r2SCAN gives TiPt (Pnma, orthorhombic) an elastic constant (C44) of 87.1 GPa, an elastic constant (C55) of 55.1 GPa and an elastic constant (C66) of 86.9 GPa.

r2SCAN gives Tl$_{2}$MoO$_{4}$ (C2, monoclinic) an elastic constant (C46) of -1.9 GPa.

r2SCAN+rVV10 gives KLiCeS$_{3}$ (P2$_{1}$/m, monoclinic) an elastic constant (C11) of 34.5 GPa, an elastic constant (C12) of 19.5 GPa, an elastic constant (C13) of 22.5 GPa, an elastic constant (C22) of 82.5 GPa, an elastic constant (C23) of 16.3 GPa and an elastic constant (C33) of 57.2 GPa.

r2SCAN gives Ba$_{2}$PtAuIn$_{4}$ (Amm2, orthorhombic) an elastic constant (C44) of 17.6 GPa, an elastic constant (C55) of 16.2 GPa and an elastic constant (C66) of 40.7 GPa.